Calculated properties

With r2SCAN+rVV10, we obtain for Pnma LaScO3(100) on F-43m AlP(110) a work of separation (WoS) of 1.92 J m-2, a shortest interfacial contact distance of 1.78 angstrom and an interfacial dipole shift of -1.48 eV.
With r2SCAN, we obtain for PtF4 (Fdd2) an elastic tensor component C44 of 21.2 GPa, an elastic tensor component C55 of 14.4 GPa and an elastic tensor component C66 of 41.0 GPa.